{"formula": "GeSeS3", "sg": "C2/c", "xc": "r²SCAN+rVV10", "volume [Å³/atom]": 25.3}
{"formula": "CuAsO3", "sg": "R-3", "xc": "DFT-r2SCAN", "remark": "has imaginary modes", "most imaginary phonon frequency [cm-1]": -39}
{"formula": "Zr4InGe (zirconium indium germanide)", "sg": "P4/mcc", "xc": "DFT-r2SCAN", "mean Bader basin volume (Zr) [Å³]": 19.9, "mean Bader basin volume (In) [Å³]": 26.2, "mean Bader basin volume (Ge) [Å³]": 23.3}
{"formula": "TiCrB (titanium chromium boride)", "sg": "C2/m", "xc": "DFT-r2SCAN", "quadrupole coupling size (Cr) [MHz]": 10.9, "highest NQR line (Cr) [MHz]": 5.71, "field gradient Vzz (B) [×10²¹ V/m²]": -0.17, "field gradient's asymmetry (B)": 0.41, "quadrupole coupling size (B) [MHz]": 0.169, "highest NQR line (B) [MHz]": 0.087}
{"formula": "intermetallic Nb4WMo3", "sg": "P4/mmm", "case": "(100) facet, terminated by half a plane of Nb over WMo3", "xc": "DFT-r2SCAN", "work function [eV]": 3.52}
{"formula": "Cs5CaNi4F15 (cesium calcium nickel fluoride)", "sg": "P63/mmc", "xc": "r²SCAN+U", "distance to the next valence band of its spin [eV]": 0.00, "distance to the valence top of the other spin [eV]": 0.18}
{"formula": "K2ZnBr3Cl", "sg": "P21/m", "xc": "r²SCAN+rVV10", "energy above hull [meV/atom]": 5, "cohesive energy [eV/atom]": 3.01, "density [g/cm³]": 3.23}
{"formula": "Zr6RuSe2 (zirconium ruthenium selenide)", "sg": "P-62m", "xc": "DFT-r2SCAN", "volume [Å³/atom]": 19.9}
{"formula": "Sc4RhGe8", "sg": "Pmm2", "xc": "DFT-r2SCAN", "energy of formation [eV/atom]": -0.57}
{"formula": "intermetallic Ca2PtNi3", "sg": "R-3m", "xc": "DFT-HSE06", "elastic constant C33 [GPa]": 184.1, "elastic constant C44 [GPa]": 46.79, "Poisson's ratio (Hill average)": 0.305, "longitudinal speed of sound in a polycrystal [km/s]": 4.662, "transverse speed of sound in a polycrystal [km/s]": 2.468, "elastic Debye temperature [K]": 325.2}
{"formula": "BiSbS3", "sg": "Pnma", "case": "valence-band holes", "xc": "r²SCAN with spin–orbit coupling", "remark": "The undoped crystal's own electrons and holes change the coefficient by 10 μV/K or more up to 10¹⁸ per cm³ at 900 K, and the second set's often at heavier doping and lower temperature too. Those values hang on the gap, and on giving electrons and holes the same relaxation time. r2SCAN usually makes a gap too narrow. HSE06 gives these bands a gap of 1.39 eV", "Seebeck coefficient at 900 K (doping 1e+18 per cm³) [μV/K]": 329, "Seebeck coefficient at 900 K (doping 1e+19 per cm³) [μV/K]": 570, "Seebeck coefficient at 900 K (doping 1e+20 per cm³) [μV/K]": 379, "Seebeck coefficient at 900 K (doping 1e+21 per cm³) [μV/K]": 186}
{"formula": "PtGe2 (platinum digermanide)", "sg": "Pnnm", "xc": "DFT (LDA)", "density of states within about 0.4 eV of the Fermi level [states/eV per atom]": 0.385}
{"formula": "CaLaAu2", "sg": "Fm-3m", "xc": "DFT-r2SCAN", "absorption of a small sphere in water (400 to 700 nm) [μm²/μm³]": 35, "absorption of a small sphere in water (700 to 1350 nm) [μm²/μm³]": 7.6}
{"formula": "intermetallic Y5Pt2Au", "sg": "I4/mcm", "xc": "DFT-r2SCAN", "net spin moment (with spin-orbit coupling) [μB per formula unit]": 0.63}
{"formula": "KHBrI", "sg": "Pm", "case": "chlorine incorporated on the iodine sublattice (Cl_I), 1 in 8", "xc": "DFT-PBEsol", "substitution energy [eV]": -0.73}
{"formula": "Bi2Se3O10(100)/ZnAs2(100) interface", "xc": "r²SCAN+rVV10", "work of separation [J/m²]": 0.32, "shortest distance across [Å]": 2.08, "interface dipole [eV]": 0.11}
{"formula": "AgZnGaF6", "sg": "P-31c", "case": "at 300 K", "xc": "DFT-r2SCAN", "lattice thermal conductivity [W/(m K)]": 1.6, "isotopically pure lattice thermal conductivity [W/(m K)]": 1.6, "lattice thermal conductivity in 100 nm grains [W/(m K)]": 1.5, "lattice thermal diffusivity [mm²/s]": 0.62, "isochoric heat capacity [MJ/(m³ K)]": 2.61, "heat capacity weighted anharmonic linewidth percent of frequency": 4.5}
{"formula": "Cu3SeS", "sg": "Ama2", "xc": "DFT-r2SCAN", "resistivity times mean free path along worst axis [×10⁻¹⁶ Ω m²]": 94.4}
{"formula": "Ti3NiPd3As4 (titanium nickel palladium arsenide)", "sg": "Pm", "xc": "DFT-r2SCAN", "electrons per atom (filled shells, Ti 3d)": 2.9, "band centre from the Fermi level (filled shells, Ti 3d) [eV]": -2.27, "electrons per atom (filled shells, Ni 3d)": 8.9, "band centre from the Fermi level (filled shells, Ni 3d) [eV]": -2.19, "electrons per atom (filled shells, Pd 4d)": 9.1, "band centre from the Fermi level (filled shells, Pd 4d) [eV]": -3.97}
{"formula": "RbNa2TlI4 (rubidium sodium thallium iodide)", "sg": "P2/m", "xc": "r²SCAN shifted to the HSE06 gap with spin–orbit coupling", "onset of direct absorption at 1 per μm [eV]": 3.63, "computed onset above band gap [eV]": 0.15, "onset of direct absorption at 10 per μm [eV]": 3.87, "direct absorption at 589 nm [per μm]": 0.00, "efficiency of an ideal solar cell 0.5 μm thick by direct absorption [%]": 0.7}
{"formula": "intermetallic CrPt2Sn4", "sg": "R-3m", "xc": "DFT-r2SCAN", "resistivity times mean free path along worst axis [×10⁻¹⁶ Ω m²]": 26.4, "spin polarisation of current [%]": 15}
{"formula": "La2YRhO6", "sg": "P21/c", "xc": "DFT-r2SCAN", "field gradient Vzz (La) [×10²¹ V/m²]": -12.8, "field gradient's asymmetry (La)": 0.32, "quadrupole coupling size (La) [MHz]": 63.5, "highest NQR line (La) [MHz]": 13.5, "field gradient Vzz (Y) [×10²¹ V/m²]": 1.42, "field gradient's asymmetry (Y)": 0.48}
{"formula": "Zn3(PO4)2 (zinc orthophosphate)", "sg": "P-1", "xc": "DFT-r2SCAN", "bulk modulus [GPa]": 96}
{"formula": "Sr2P3 (strontium phosphide)", "sg": "Pnna", "xc": "DFT-r2SCAN", "resistivity times mean free path along worst axis [×10⁻¹⁶ Ω m²]": 289}
{"formula": "C12H20Cl2CuN4O12", "sg": "P-1", "xc": "r²SCAN+rVV10", "energy above hull [meV/atom]": 672, "cohesive energy [eV/atom]": 4.05, "density [g/cm³]": 1.91}
{"formula": "CaRh3Sn6", "sg": "Cmcm", "case": "119Sn Mössbauer spectrum", "xc": "DFT-r2SCAN", "mean isomer shift against CaSnO3 or SnO2 [mm/s]": 2.03}
{"formula": "NaTiO2 (sodium titanium oxide)", "sg": "C2/m", "xc": "r²SCAN+U", "bulk modulus [GPa]": 114}
{"formula": "Fe2Rh3Cu", "sg": "P4/mmm", "xc": "DFT-r2SCAN", "nearest neighbours (Fe–Rh) [Å]": 2.54, "nearest neighbours (Rh–Cu) [Å]": 2.58}
{"formula": "intermetallic Y3Ni2IrIn3", "sg": "P-62m", "xc": "DFT-r2SCAN", "nearest neighbours (Ni–In) [Å]": 2.76, "nearest neighbours (Ir–In) [Å]": 2.77, "nearest neighbours (Y–Ir) [Å]": 2.98}
{"formula": "CaNiSi3", "sg": "I4mm", "xc": "DFT-r2SCAN", "shear modulus [GPa]": 58.9, "Young's modulus [GPa]": 149}
{"formula": "intermetallic Sc3Zr2Co2", "sg": "C2/m", "case": "(100) facet, terminated by Sc over Sc and Zr", "xc": "DFT-r2SCAN", "work function [eV]": 3.15}
{"formula": "Mo2N (dimolybdenum nitride)", "sg": "P63/mmc", "xc": "DFT-r2SCAN", "states at the Fermi level [per eV per atom]": 0.80}